Computed values

formula & symmetry & method & remark & result \\
\hline
GaB$_{3}$N$_{3}$P & Imm2, no. 44 & r2SCAN+D3(BJ) & doubtful: it relaxed to a cell whose proportions differ from the given one's by over 8% & conventional cell volume (16 atoms) 249.3 Å³ \\
Zr$_{2}$NSe$_{2}$ & R-3m, no. 166 & r²SCAN & - & conventional cell volume (hexagonal axes, Z = 3) 293.9 Å³; volume per atom 19.59 Å³ \\
CoRu$_{5}$Sn$_{6}$ & C2/m, no. 12 & r²SCAN & doubtful & conventional cell volume 465.8 Å³; number of atoms in the cell 24; volume per atom 19.41 Å³ \\
Rb$_{2}$CmNb$_{2}$O$_{7}$ & Cmcm, no. 63 & r²SCAN & - & conventional cell volume 719.0 Å³; number of atoms in the cell 48; volume per atom 14.98 Å³ \\
TaO2 & I41/amd & SevenNet-l3i5 (machine-learned potential) & - & conventional cell volume (Z = 4) 147.7 Å³ \\
In$_{2}$Se$_{5}$ & I4/m, no. 87 & PET-OMAD-S (machine-learned potential) & - & conventional cell volume 370.9 Å³; number of formula units Z 2 \\
Au2HgSiS2Se2 & Fmm2 & r²SCAN & - & conventional cell volume (32 atoms) 761.7 Å³; volume per atom 23.80 Å³ \\
Ca$_{3}$FeNb$_{2}$O$_{9}$ & P-3m1, no. 164 & GGA-PBEsol & - & conventional cell volume 183.7 Å³; number of atoms in the cell 15; volume per atom 12.25 Å³ \\
AlGe & Cmc21 & LDA & - & conventional cell volume (8 atoms) 166.1 Å³ \\
FeB-type lanthanum monosilicide & Pnma, no. 62 & vdW-DF3-opt2 & - & conventional cell volume (Z = 4) 201.5 Å³; volume per atom 25.19 Å³ \\
Li$_{2}$NiSnO$_{4}$ & P2/m, no. 10 & r2SCAN+U & - & conventional cell volume (Z = 1) 78.00 Å³ \\
LaPo & Fm-3m & r2SCAN+SOC & - & conventional cell volume 293.3 Å³; number of atoms in the cell 8; volume per atom 36.67 Å³ \\
Zn2Sn2As3N & C2 & r²SCAN & - & conventional cell volume (16 atoms) 346.7 Å³ \\
Pb$_{8}$Sn$_{2}$Se$_{3}$S$_{3}$Te$_{4}$ & Amm2, no. 38 & r²SCAN & - & conventional cell volume 1231 Å³; number of atoms in the cell 40 \\
PbGeS2 & Pmc21 & HSE06+D3 & - & conventional cell volume (Z = 2) 177.0 Å³; volume per atom 22.12 Å³ \\
NaBSe$_{2}$ & P3m1, no. 156 & LDA & - & conventional cell volume 80.08 Å³; number of atoms in the cell 4 \\
Sr2Pd2Au2Si3Ge & C2 & LDA & - & conventional cell volume 373.1 Å³; number of atoms in the cell 20; volume per atom 18.65 Å³ \\
Pd6PtAu2Hg9 & Cmmm & r²SCAN & - & conventional cell volume (Z = 2) 645.8 Å³ \\
Li$_{2}$RhSb & F-43m, no. 216 & r2SCAN+rVV10 & - & conventional cell volume (Z = 4) 238.9 Å³ \\
RbKO & Pnma, no. 62 & r2SCAN+rVV10 & - & conventional cell volume 248.4 Å³; number of formula units Z 4 \\
zinc-blende cuprous chloride & F-43m, no. 216 & PBEsol+D3(BJ) & - & conventional cell volume (Z = 4) 145.0 Å³ \\
Cd$_{3}$HgSe$_{4}$ & Amm2, no. 38 & GGA-PBEsol & - & conventional cell volume 455.0 Å³; number of atoms in the cell 16 \\
AgNi$_{5}$ & Pmmm, no. 47 & r²SCAN & - & conventional cell volume (Z = 1) 70.22 Å³ \\
Na$_{2}$AuBi & P6$_{3}$/mmc, no. 194 & r2SCAN+rVV10 & - & conventional cell volume 200.7 Å³; number of formula units Z 2; volume per atom 25.09 Å³ \\
Sn$_{3}$MgO$_{4}$ & R3m, no. 160 & rev-vdW-DF2 & - & conventional cell volume (hexagonal axes, 48 atoms) 837.4 Å³ \\
ZnSnSiO$_{5}$ & Pnma, no. 62 & r2SCAN+rVV10 & - & conventional cell volume 395.5 Å³; number of formula units Z 4; volume per atom 12.36 Å³ \\
AgInSn & I4mm, no. 107 & PET-MAD-S 1.6 (machine-learned potential) & - & conventional cell volume 136.3 Å³; number of atoms in the cell 6 \\
CsHgZnSe2 & Cmme & HSE & - & conventional cell volume 676.2 Å³; number of formula units Z 4 \\
HfVMn4 & R3m & r²SCAN & - & conventional cell volume (hexagonal axes) 267.3 Å³; number of formula units Z 3 \\
hexagonal CuAgRb2Te2 & P-6m2, #187 & GGA-PBEsol & - & conventional cell volume (6 atoms) 191.3 Å³ \\
clinopyroxene CaZnGe$_{2}$O$_{6}$ & C2/c, no. 15 & HSE & - & conventional cell volume (40 atoms) 483.6 Å³ \\
Ga$_{3}$AlSb$_{2}$As$_{2}$ & Amm2, no. 38 & LDA & - & conventional cell volume 400.9 Å³; number of formula units Z 2 \\